Simulation summary

Br$_6$CuIrRb (space group No. 5) by r2SCAN+rVV10 => mean atomic volume 31.4 Å3/atom
NSn$_3$Zr$_5$ (space group No. 193) by r²SCAN => average interband dielectric loss factor ε″ over the 800–2500 nm band 24
RbNa3Ag2As2 (space group Pm) by r2SCAN with spin–orbit coupling => band gap E$_g$ including spin-orbit coupling (r2SCAN) 0.77 eV
PSb$_2$Te$_3$Y$_6$ (space group No. 12) by r2SCAN+rVV10 => number of 4d electrons per yttrium atom in filled states 2.1, number of 5s electrons per antimony atom in filled states 1.5, band center ε_5s − E$_F$ of occupied Sb states -9.89 eV, number of 5p electrons per antimony atom in filled states 3.9, band center ε_5p − E$_F$ of occupied Sb states -2.95 eV, number of 3p electrons per phosphorus atom in filled states 3.9
GeO$_6$S$_2$ (space group No. 14) by r²SCAN => bulk modulus divided by modulus of rigidity 1.37, speed of sound (longitudinal) 5.25 km s⁻¹, transverse speed of sound 3.19 km s⁻¹, average sound speed v$_{avg}$ 3.53 km s⁻¹, Debye temperature θ$_D$ 446 K, lower limit of lattice thermal conductivity 1.2 W/(m·K)
4H-Ge (space group P63/mmc), -2.4% uniaxial strain along [11-20] by Tersoff (force field) => E(ε) − E(0) 5.860 meV per atom, uniaxial tensile stress (negative in compression) -3.423 GPa
As$_6$CoRh (space group No. 12) by r²SCAN => bulk modulus 125 GPa
CaN$_2$Sn (space group No. 122) by r2SCAN with spin–orbit coupling => valence-band spin splitting Δ$_v$ 0.00 meV, spin-orbit-induced spin splitting in the conduction band 0.00 meV